{"compound": "ordered NbAs0.125P0.875", "space_group": "Cmm2", "system": "at 6 GPa", "method": "LDA", "DOS within ~0.4 eV of EF [states/eV per atom]": 0.266}
{"compound": "Ni4MgSr", "space_group": "F-43m", "method": "r2SCAN", "average QTAIM atomic volume of Sr [Å³]": 15.8, "average QTAIM atomic volume of Mg [Å³]": 6.5, "average QTAIM atomic volume of Ni [Å³]": 16.7}
{"compound": "Pd2Si on an In2AsP(001) substrate", "method": "r²SCAN with HSE06 band edges", "remark": "this method failed a lab check: a barrier's change between two contacts on one III–V crystal; this method failed a lab check: a barrier's change between two nitrides or other such compounds on Si or Ge", "Schottky barrier Φn [eV]": -0.03, "Schottky barrier Φp [eV]": 0.78}
{"compound": "Ga2SeS2", "space_group": "Cc", "method": "r2SCAN", "band gap pressure coefficient [meV/GPa]": 52.1, "theoretical volumetric deformation potential of the energy gap [eV]": -1.76, "theoretical V(∂Eg^dir/∂V) [eV]": -1.76, "hydrostatic bulk modulus [GPa]": 33.7}
{"compound": "Zn4CdMgTe6", "space_group": "P3m1", "method": "SCAN", "theoretical smallest direct gap [eV]": 1.227}
{"compound": "sibirskite (CaBO3H)", "system": "mobile holes (h⁺)", "method": "r²SCAN + spin-orbit coupling", "maximum S²σ/τ at room temperature [×10¹⁰ W/(m K² s)]": 17, "maximum S²σ/τ at 600 K [×10¹⁰ W/(m K² s)]": 26, "maximum S²σ/τ at 900 K [×10¹⁰ W/(m K² s)]": 25}
{"compound": "L12 Pt3Fe", "space_group": "Pm-3m", "system": "Mg-on-Fe substitution, 1 in 8", "method": "PET-OMat-S (machine-learned potential)", "remark": "not the ground state", "substitution energy E_sub [eV]": -1.6}
{"compound": "SnInLaY", "space_group": "F-43m", "system": "on the lattice of CaLaInSn", "method": "BEEF-vdW", "DOS within ~0.2 eV of EF [states/eV per atom]": 0.870, "Fermi-surface average of vF [10⁵ m/s]": 3.994}
{"compound": "Na2BiNpO6", "space_group": "P21/c", "method": "r²SCAN shifted to the HSE06 gap + spin-orbit coupling", "theoretical absorption onset relative to the band gap [eV]": 0.03, "direct absorption edge (α = 10 μm⁻¹) [eV]": 2.86, "α_dir(589 nm) [per μm]": 5.5, "ideal PCE at 0.5 μm absorber thickness (direct transitions only) [%]": 26.5}
{"compound": "half-Heusler CoVSb", "method": "r2SCAN", "D(EF) with spin-orbit interaction [per eV per atom]": 0.96}
{"compound": "NbGaCe2N5", "space_group": "Cmc21", "method": "r2SCAN", "DOS at the Fermi level [per eV per atom]": 0.34}
{"compound": "Pd3AgSe6", "space_group": "P21/m", "method": "r2SCAN", "DOS at the Fermi level [per eV per atom]": 0.25}
{"compound": "CoTi5As2", "space_group": "I4/mcm", "method": "r2SCAN", "partial DOS of Ti 3d states at EF per eV and Ti atom": 1.12, "partial DOS of Co 3d states at EF per eV and Co atom": 0.86, "partial DOS of As 4s states at EF per eV and As atom": 0.010, "partial DOS of As 4p states at EF per eV and As atom": 0.058}
{"compound": "C13H8BrN3O", "space_group": "P-1", "method": "r²SCAN + spin-orbit coupling", "hole-band spin splitting [meV]": 0.00, "k-linear spin-splitting coefficient of the valence band [eV Å]": 0.00, "magnitude of the conduction-band spin splitting [meV]": 0.00, "spin-splitting strength α in the conduction band [eV Å]": 0.00}
{"compound": "TiRhAl", "space_group": "P-62m", "method": "r2SCAN", "reflectance (λ = 450 nm) [%]": 50, "reflectance (λ = 550 nm) [%]": 58, "reflectance (λ = 633 nm) [%]": 53, "reflectance (λ = 650 nm) [%]": 54}
{"compound": "Ti5Si", "space_group": "R32", "method": "HISS", "remark": "without LO-TO splitting", "highest phonon wavenumber at q = 0 (without LO–TO splitting) [cm⁻¹]": 409}